Calculated properties

C4 Sb1 Ti6 [Cmcm] | r2SCAN | color coordinate L* 74 | CIELAB a* 1 | b* -1 | chroma C* 2
As1 Bi1 N1 [Cm] | r2SCAN+rVV10 shifted to the HSE06 gap | n(589 nm, E ⊥ ab) 3.03 | refractive index na at 589 nm 4.11 | refractive index at 589 nm for light polarized along b 4.17